r²SCAN shifted to the HSE06 gap predicts that La2MgN2Cl2 (space group I4/mmm) has a calculated absorption edge offset above E_g of 1.18 eV, a threshold energy for direct absorption of 10 per micrometer of 3.56 eV, an α_dir(589 nm) of 0.00 per μm and an ideal solar cell efficiency for a 0.5 μm thick absorber with direct absorption only of 5.1 %.
r²SCAN+U shifted to the HSE06 gap gives LiPaMoO4 (space group C2/m) a calculated absorption edge offset above E_g of 0.26 eV, a threshold energy for direct absorption of 10 per micrometer of 2.30 eV, an α_dir(589 nm) of 7.9 per μm and an ideal solar cell efficiency for a 0.5 μm thick absorber with direct absorption only of 22.1 %.
r²SCAN+rVV10 shifted to the HSE06 gap predicts that orthorhombic Sm2USe5 (space group Pnma, no. 62) (remark: 4f levels left out) has a calculated absorption edge offset above E_g of 0.03 eV, a threshold energy for direct absorption of 10 per micrometer of 2.77 eV, an α_dir(589 nm) of 3.5 per μm and an ideal solar cell efficiency for a 0.5 μm thick absorber with direct absorption only of 28.6 %.
r²SCAN+rVV10 shifted to the HSE06 gap gives monoclinic KHfS3 (space group C2/c, no. 15) a calculated absorption edge offset above E_g of 0.13 eV, a threshold energy for direct absorption of 10 per micrometer of 3.32 eV, an α_dir(589 nm) of 0.00 per μm and an ideal solar cell efficiency for a 0.5 μm thick absorber with direct absorption only of 6.9 %.
r²SCAN+rVV10 shifted to the HSE06 gap gives triclinic CsCrP2O2Se5 (space group P1, no. 1) a calculated absorption edge offset above E_g of 0.05 eV, a threshold energy for direct absorption of 10 per micrometer of 2.33 eV, an α_dir(589 nm) of 3.3 per μm and an ideal solar cell efficiency for a 0.5 μm thick absorber with direct absorption only of 22.7 %.
r²SCAN shifted to the HSE06 gap with spin–orbit coupling gives trigonal TlAcI (space group P-3m1, no. 164) a calculated absorption edge offset above E_g of 0.27 eV, a threshold energy for direct absorption of 10 per micrometer of 1.33 eV, an α_dir(589 nm) of 33 per μm and an ideal solar cell efficiency for a 0.5 μm thick absorber with direct absorption only of 11.7 %.
r²SCAN shifted to the HSE06 gap gives Tl3MnSb2S6 (space group P-1) a calculated absorption edge offset above E_g of 0.27 eV, a threshold energy for direct absorption of 10 per micrometer of 1.97 eV, an α_dir(589 nm) of 16 per μm and an ideal solar cell efficiency for a 0.5 μm thick absorber with direct absorption only of 13.3 %.
r²SCAN+rVV10 shifted to the HSE06 gap gives monoclinic NaTcBr5 (space group C2/c, no. 15) a calculated absorption edge offset above E_g of 0.10 eV, a threshold energy for direct absorption of 10 per micrometer of 2.04 eV, an α_dir(589 nm) of 11 per μm and an ideal solar cell efficiency for a 0.5 μm thick absorber with direct absorption only of 24.3 %.
r²SCAN+rVV10 shifted to the HSE06 gap gives AgH3F6 (space group P-1) a calculated absorption edge offset above E_g of 0.02 eV, a threshold energy for direct absorption of 10 per micrometer of 2.77 eV, an α_dir(589 nm) of 0.00 per μm and an ideal solar cell efficiency for a 0.5 μm thick absorber with direct absorption only of 15.7 %.
r²SCAN+U shifted to the HSE06 gap predicts that monoclinic FeSn(PO4)2 (space group P21/m, no. 11) has a calculated absorption edge offset above E_g of 2.05 eV, a threshold energy for direct absorption of 10 per micrometer of 5.92 eV, an α_dir(589 nm) of 0.00 per μm and an ideal solar cell efficiency for a 0.5 μm thick absorber with direct absorption only of 4.5 %.
r²SCAN+rVV10 shifted to the HSE06 gap gives rhombohedral Rb4BiNp3S8 (space group R-3m, no. 166) a calculated absorption edge offset above E_g of 0.04 eV, a threshold energy for direct absorption of 10 per micrometer of 1.91 eV, an α_dir(589 nm) of 17 per μm and an ideal solar cell efficiency for a 0.5 μm thick absorber with direct absorption only of 28.9 %.
r²SCAN+rVV10 shifted to the HSE06 gap gives tetragonal ZnInAlSe4 (space group I-4, no. 82) a calculated absorption edge offset above E_g of 0.06 eV, a threshold energy for direct absorption of 10 per micrometer of 3.39 eV, an α_dir(589 nm) of 0.00 per μm and an ideal solar cell efficiency for a 0.5 μm thick absorber with direct absorption only of 13.6 %.
r²SCAN shifted to the HSE06 gap gives monoclinic Sm2EuBeO5 (space group P21/c, no. 14) (remark: 4f levels left out) a calculated absorption edge offset above E_g of 0.13 eV, a threshold energy for direct absorption of 10 per micrometer of 3.22 eV, an α_dir(589 nm) of 0.00 per μm and an ideal solar cell efficiency for a 0.5 μm thick absorber with direct absorption only of 9.7 %.
r²SCAN+U shifted to the HSE06 gap predicts that orthorhombic MgNiO3 (space group Pnma, no. 62) has a calculated absorption edge offset above E_g of 0.11 eV, a threshold energy for direct absorption of 10 per micrometer of 1.53 eV, an α_dir(589 nm) of 43 per μm and an ideal solar cell efficiency for a 0.5 μm thick absorber with direct absorption only of 29.1 %.
r²SCAN+rVV10 shifted to the HSE06 gap gives monoclinic SrLaGaS4 (space group P21/m, no. 11) a calculated absorption edge offset above E_g of 1.09 eV, a threshold energy for direct absorption of 10 per micrometer of 3.97 eV, an α_dir(589 nm) of 0.00 per μm and an ideal solar cell efficiency for a 0.5 μm thick absorber with direct absorption only of 1.4 %.
r²SCAN+rVV10 shifted to the HSE06 gap predicts that Tl3TbBi2Te6 (space group C2/m) (remark: 4f levels left out) has a calculated absorption edge offset above E_g of 0.39 eV, a threshold energy for direct absorption of 10 per micrometer of 1.88 eV, an α_dir(589 nm) of 28 per μm and an ideal solar cell efficiency for a 0.5 μm thick absorber with direct absorption only of 21.4 %.
r²SCAN+rVV10 shifted to the HSE06 gap gives orthorhombic Sr5Bi2Sb2 (space group Cmce, no. 64) a calculated absorption edge offset above E_g of 0.47 eV, a threshold energy for direct absorption of 10 per micrometer of 2.19 eV, an α_dir(589 nm) of 7.1 per μm and an ideal solar cell efficiency for a 0.5 μm thick absorber with direct absorption only of 4.2 %.
r²SCAN shifted to the HSE06 gap with spin–orbit coupling gives trigonal IrTlPbH6 (space group P3m1, no. 156) a calculated absorption edge offset above E_g of 0.06 eV, a threshold energy for direct absorption of 10 per micrometer of 2.73 eV, an α_dir(589 nm) of 0.00 per μm and an ideal solar cell efficiency for a 0.5 μm thick absorber with direct absorption only of 9.6 %.
r²SCAN+rVV10 shifted to the HSE06 gap predicts that tetragonal K2SeBr2Cl4 (space group I4/mmm, no. 139) has a calculated absorption edge offset above E_g of 0.49 eV, a threshold energy for direct absorption of 10 per micrometer of 3.11 eV, an α_dir(589 nm) of 0.00 per μm and an ideal solar cell efficiency for a 0.5 μm thick absorber with direct absorption only of 3.4 %.
r²SCAN+rVV10 shifted to the HSE06 gap predicts that orthorhombic Rb4PbP2Se8 (space group Ibam, no. 72) has a calculated absorption edge offset above E_g of 0.16 eV, a threshold energy for direct absorption of 10 per micrometer of 3.25 eV, an α_dir(589 nm) of 0.00 per μm and an ideal solar cell efficiency for a 0.5 μm thick absorber with direct absorption only of 6.8 %.
r²SCAN+rVV10 shifted to the HSE06 gap gives monoclinic TlBrF2 (space group C2/m, no. 12) a calculated absorption edge offset above E_g of 0.20 eV, a threshold energy for direct absorption of 10 per micrometer of 3.54 eV, an α_dir(589 nm) of 0.00 per μm and an ideal solar cell efficiency for a 0.5 μm thick absorber with direct absorption only of 7.4 %.
r²SCAN+rVV10 shifted to the HSE06 gap predicts that K5AuSb2 (space group R-3m) has a calculated absorption edge offset above E_g of 0.43 eV, a threshold energy for direct absorption of 10 per micrometer of 2.27 eV, an α_dir(589 nm) of 1.9 per μm and an ideal solar cell efficiency for a 0.5 μm thick absorber with direct absorption only of 18.1 %.
r²SCAN+U shifted to the HSE06 gap gives monoclinic MgMn3TiO8 (space group Cm, no. 8) a calculated absorption edge offset above E_g of 0.12 eV, a threshold energy for direct absorption of 10 per micrometer of 4.16 eV, an α_dir(589 nm) of 0.00 per μm and an ideal solar cell efficiency for a 0.5 μm thick absorber with direct absorption only of 8.1 %.
r²SCAN+rVV10 shifted to the HSE06 gap gives tetragonal Cs2Rb2OI2 (space group I4/mmm, no. 139) a calculated absorption edge offset above E_g of 0.76 eV, a threshold energy for direct absorption of 10 per micrometer of 4.39 eV, an α_dir(589 nm) of 0.00 per μm and an ideal solar cell efficiency for a 0.5 μm thick absorber with direct absorption only of 7.0 %.
r²SCAN shifted to the HSE06 gap with spin–orbit coupling gives rhombohedral NaBiSe2 (space group R-3m, no. 166) a calculated absorption edge offset above E_g of 0.18 eV, a threshold energy for direct absorption of 10 per micrometer of 1.76 eV, an α_dir(589 nm) of 19 per μm and an ideal solar cell efficiency for a 0.5 μm thick absorber with direct absorption only of 27.4 %.
r²SCAN+rVV10 shifted to the HSE06 gap gives monoclinic Sr4BiAsI2 (space group P2/m, no. 10) a calculated absorption edge offset above E_g of 0.32 eV, a threshold energy for direct absorption of 10 per micrometer of 2.41 eV, an α_dir(589 nm) of 4.6 per μm and an ideal solar cell efficiency for a 0.5 μm thick absorber with direct absorption only of 24.7 %.
r²SCAN+rVV10 shifted to the HSE06 gap predicts that monoclinic Tl3Ca2PaSe6 (space group C2/m, no. 12) has a calculated absorption edge offset above E_g of 0.61 eV, a threshold energy for direct absorption of 10 per micrometer of 3.09 eV, an α_dir(589 nm) of 0.00 per μm and an ideal solar cell efficiency for a 0.5 μm thick absorber with direct absorption only of 7.6 %.
r²SCAN shifted to the HSE06 gap predicts that triclinic Ag9AlS6 (space group P1, no. 1) has a calculated absorption edge offset above E_g of 0.09 eV, a threshold energy for direct absorption of 10 per micrometer of 2.44 eV, an α_dir(589 nm) of 7.4 per μm and an ideal solar cell efficiency for a 0.5 μm thick absorber with direct absorption only of 28.6 %.
r²SCAN+U+rVV10 shifted to the HSE06 gap gives Tl2MoI4Cl2 (space group P-1) a calculated absorption edge offset above E_g of 0.05 eV, a threshold energy for direct absorption of 10 per micrometer of 0.88 eV and an ideal solar cell efficiency for a 0.5 μm thick absorber with direct absorption only of 18.7 %.
r²SCAN+rVV10 shifted to the HSE06 gap gives PuBr2Cl3 (space group Cm) a calculated absorption edge offset above E_g of 0.03 eV, a threshold energy for direct absorption of 10 per micrometer of 1.60 eV, an α_dir(589 nm) of 17 per μm and an ideal solar cell efficiency for a 0.5 μm thick absorber with direct absorption only of 31.9 %.
r²SCAN+rVV10 shifted to the HSE06 gap gives MgCdGe2As4 (space group I-4) a calculated absorption edge offset above E_g of 0.19 eV, a threshold energy for direct absorption of 10 per micrometer of 2.14 eV, an α_dir(589 nm) of 8.4 per μm and an ideal solar cell efficiency for a 0.5 μm thick absorber with direct absorption only of 28.2 %.
r²SCAN shifted to the HSE06 gap predicts that Li2OsO4 (space group P-1) has a calculated absorption edge offset above E_g of 0.07 eV, a threshold energy for direct absorption of 10 per micrometer of 2.20 eV, an α_dir(589 nm) of 2.6 per μm and an ideal solar cell efficiency for a 0.5 μm thick absorber with direct absorption only of 21.8 %.